formula & space group & system & theory & remark & result \\
\hline
Mo1 Si1 Zr1 & Pnma & - & DFT (r2SCAN) & - & average imaginary part of the interband relative permittivity (800–2500 nm) 36 \\
C2 N2 S2 Sr1 & C2/c & native S interstitial, equilibrated with the crystal's decomposition phases & r²SCAN with HSE06 band edges & - & formation energy (charge +2, Fermi level at VBM) 0.57 eV; formation energy (charge +1, Fermi level at VBM) 0.93 eV; formation energy (charge 0, Fermi level at VBM) 1.53 eV; formation energy (charge -1, Fermi level at VBM) 4.77 eV; formation energy (charge -2, Fermi level at VBM) 8.27 eV \\
La2MgIrO6 & R-3 & - & DFT (r2SCAN) & - & site-averaged Ir spin moment (incl. induced contributions) 0.99 Bohr magnetons \\
Ca1 O3 Ta1 & Imma & - & DFT (r2SCAN) & - & density of electronic states g(E) within roughly 0.4 eV on either side of the Fermi level 0.320 states/eV per atom \\
TiNiGe half-Heusler & - & - & DFT (r2SCAN) & - & formation enthalpy -0.75 eV per atom \\
Cd1 Se3 Zn2 & Cc & - & r²SCAN+rVV10 & - & ratio of bulk modulus to shear modulus 2.68; longitudinal sound velocity v$_{L}$ 4.14 km s⁻¹; transverse wave speed c$_{T}$ 2.07 km s⁻¹; Debye sound velocity v$_{D}$ 2.32 km s⁻¹; characteristic Debye temperature Θ 238 K; theoretical minimum κ$_{L}$ 0.55 W m⁻¹ K⁻¹ \\
ordered Mg$_{0.4}$Cd$_{0.6}$Te & I-4m2 & - & DFT (r2SCAN) & - & G$_{Hill}$ 13.90 GPa; Hill-averaged Young's modulus 37.32 GPa; stiffness matrix element C11 62.44 GPa; stiffness matrix element C12 22.99 GPa; stiffness matrix element C13 33.76 GPa \\
Ba2 Eu1 I6 & P-62m & - & r²SCAN+rVV10 & - & atomic volume 39.3 Å³ per atom \\
ordered Mg$_{0.2}$Hg$_{0.6}$Zn$_{0.2}$Te(11-20) surface & R3m & slab thickness = 9.1 Å & DFT (r2SCAN) & - & surface electron affinity 3.96 eV \\
Ag1 I2 Li1 & I-42d & - & r²SCAN+rVV10 & - & atomic volume 33.4 Å³ per atom \\
θ-CuAl2 & I4/mcm & at 600 K & DFT (r2SCAN) & - & frequency below which phonons contribute 50% of κ$_{L}$ 72 cm^-1; frequency below which phonons contribute 90% of κ$_{L}$ 196 cm^-1 \\
ZnS$_{0.933}$O$_{0.067}$ & P6$_{3}$mc & substitutionally disordered alloy & DFT (r2SCAN) & - & average Zn–S nearest-neighbor distance 2.33 Å; average Zn–O nearest-neighbor distance 2.05 Å \\
NaPuMoO4(SeO4) & I-4 & - & DFT (r2SCAN) & - & electron density-of-states effective mass 1.4 mₑ; effective density of states at the conduction band edge at room temperature 4.1e+19 cm^-3; energy separation to the next conduction band of the same spin 0.31 eV; energy offset to the CBM of the other spin channel 0.73 eV; hole effective mass 21 mₑ; m$_{h}$* (DOS) 9.7 mₑ \\
Cs2 O15 V4 Zn4 & C2/c & - & r²SCAN shifted to the HSE06 gap & - & direct absorption onset at α = 1 μm⁻¹ 4.91 eV; calculated absorption onset energy minus bandgap 0.01 eV; direct absorption onset at α = 10 μm⁻¹ 5.13 eV; direct absorption coefficient at 589 nm 0.00 per μm; ideal solar cell efficiency for a 0.5 μm thick absorber with direct absorption only 0.0 % \\
Mg2Zn2Ga7 & C2/m & - & DFT (r2SCAN) & - & plasma frequency ω$_{p}$ 6.45 eV; RMS Fermi velocity 9.85 ×10⁵ m/s; product of resistivity and mean free path 12.6 ×10⁻¹⁶ Ω m²; minimum plasma frequency 5.38 eV; largest intraband plasma frequency 6.94 eV; best-axis ρλ 11.3 ×10⁻¹⁶ Ω m² \\
Au1 Cd1 Ni1 Sr1 & R3m & biaxially strained by +3% in the (11-20) plane & DFT (PBEsol) & - & lowest optical phonon frequency at Γ (imaginary shown as negative) 65.27 cm^-1 \\
Pb$_{0.244}$Ca$_{0.756}$Se & Fm-3m & substitutionally disordered alloy & r²SCAN+rVV10 & - & enthalpy of mixing 14.3 meV atom⁻¹; regular-solution interaction parameter 0.155 eV per shared site; crystal density 4.98 g/cm³; relative volume deviation from Vegard's law 0.6 % \\
As2 K2 Pt1 & Cmcm & - & r²SCAN+rVV10 & - & electron density-of-states effective mass 3.4 mₑ; effective density of states at the conduction band edge at room temperature 1.6e+20 cm^-3; energy separation to the next conduction band 0.00 eV; hole effective mass 0.48 mₑ; m$_{h}$* (DOS) 3.2 mₑ; VB effective density of states at room temperature 1.5e+20 cm^-3 \\
TiTa3Nb4 & P4/mmm & - & DFT (r2SCAN) & metallic, and in good metals electrons carry most of the heat & electronic contribution to the thermal conductivity (WF law, PBEsol, 300 K) 25 W m⁻¹ K⁻¹; ratio of bulk modulus to shear modulus 4.37; longitudinal sound velocity v$_{L}$ 4.45 km s⁻¹; transverse wave speed c$_{T}$ 1.86 km s⁻¹; Debye sound velocity v$_{D}$ 2.11 km s⁻¹; characteristic Debye temperature Θ 240 K; theoretical minimum κ$_{L}$ 0.66 W m⁻¹ K⁻¹ \\
Ba2YAlSe5 & P-1 & K on Ba's site, site 2i at 0.13 0.48 0.29 & r²SCAN+rVV10 with HSE06 band edges & further charges may be stable & zero-phonon line for electron capture in charge state 0 2.11 eV; Franck-Condon shift d$_{FC}$ for capture of an electron by a center of charge 0 0.61 eV; average vibrational quantum for electron capture by a centre of charge 0 23 meV; lower limit of the Huang-Rhys parameter for electron capture at q = 0 26.3; classical ΔE$_{b}$ for nonradiative electron capture at charge 0 0.94 eV; luminescence band maximum for radiative capture of an electron by the defect with charge 0 1.51 eV \\
ScCoNiGa & F-43m & - & DFT (r2SCAN) & - & Sc 3d partial density of states at the Fermi level per eV per Sc atom 0.39; Co 3d partial density of states at the Fermi level per eV per Co atom 0.27; Ni 3d partial density of states at the Fermi level per eV per Ni atom 0.32; Ga 4s partial density of states at the Fermi level per eV per Ga atom 0.021; Ga 4p partial density of states at the Fermi level per eV per Ga atom 0.24 \\
ordered Sr$_{0.5}$Ca$_{0.5}$Te$_{2}$ & P4/nbm & -0.8% strain applied along the [110] axis & HSEsol & - & calculated electronic band gap 0.68 eV \\
Ag2 Ba1 S1 Se3 Sn1 & P1 & - & r²SCAN and r²SCAN+rVV10 & - & refractive index n for polarisation along θ = 89° from z, φ = −128° from x 2.471; refractive index n for polarisation along θ = 49° from z, φ = −37° from x 2.649; refractive index n for polarisation along θ = 41° from z, φ = 141° from x 2.757 \\
RhC$_{6}$N$_{6}$H$_{3}$ & P-31m & biaxially strained by -2.4% in the (0001) plane & HSE06+BSE & - & refractive index at 589 nm including excitonic effects 1.779 \\
BaSrGeO4 & P212121 & - & r²SCAN shifted to the HSE06 gap & - & long-wavelength refractive index 1.81; optical dielectric constant 3.28; refractive index at 589 nm 1.84; long-wavelength birefringence 0.026; refractive-index anisotropy at 589 nm 0.028; V-number 49 \\
YIn3S6 & P21/m & holes & HSE06 with spin–orbit coupling & - & peak thermoelectric power factor per relaxation time at room temperature 9.8 ×10¹⁰ W/(m K² s); peak thermoelectric power factor per relaxation time at 600 K 15 ×10¹⁰ W/(m K² s); peak thermoelectric power factor per relaxation time at 900 K 17 ×10¹⁰ W/(m K² s) \\
ordered Hf$_{0.6}$Zr$_{0.4}$S$_{0.2}$Se$_{1.8}$ & P3m1 & - & MN12-L & - & calculated electronic band gap 0.86 eV \\
ordered Hf$_{0.5}$Zr$_{0.5}$O$_{2}$ & Pc & Hf-site La complexed with Hf-site Sc, alloy in an ordered configuration & hybrid DFT (HSE06) & the host may rearrange around La_Hf–Sc_Hf(+2); the host may rearrange around La_Hf(+2); the host may rearrange around Sc_Hf(+1) & E$_{bind}$ (Fermi level at the host's own trapped hole's level, positive = bound) 0.90 eV \\
B1 Ni4 P1 & C2/c & - & DFT (r2SCAN) & - & ρλ along the worst axis 14.0 ×10⁻¹⁶ Ω m² \\
Al2 Ga1 W1 & I4/mmm & - & DFT (PBEsol) & - & formation enthalpy -0.06 eV per atom \\
As2 S4 Sn3 Te2 & R-3m & - & r²SCAN with spin–orbit coupling & The undoped crystal's own electrons and holes change the coefficient by 10 μV/K or more up to 10¹⁸ per cm³ at 300 K, up to 10¹⁹ at 600 K and up to 10²⁰ at 900 K, and the second set's often at heavier doping and lower temperature too. Those values hang on the gap, and on giving electrons and holes the same relaxation time. r2SCAN usually makes a gap too narrow. HSE06 gives these bands a gap of 0.18 eV & intrinsic thermopower at room temperature 134 uV/K; intrinsic thermopower at 600 K 98 uV/K; intrinsic thermopower at 900 K 60 uV/K \\
Ba3V4O13 & C2/c & (100) surface, ending in Ba over 2 O & DFT (r2SCAN) & - & outward relaxation of surface Ba atoms relative to the slab center -0.34 Å \\